{"compound": "Mo8 V3", "space_group": "C2/m, monoclinic", "method": "DFT (r2SCAN)", "minimum nearest-neighbour distance [Å]": 2.666}
{"compound": "Cr2 Rh5", "space_group": "C2/c, monoclinic", "method": "DFT (r2SCAN)", "minimum nearest-neighbour distance [Å]": 2.501}
{"compound": "Ag1 Sb1 Se3", "space_group": "C2/m, monoclinic", "method": "DFT (r2SCAN)", "minimum nearest-neighbour distance [Å]": 2.316}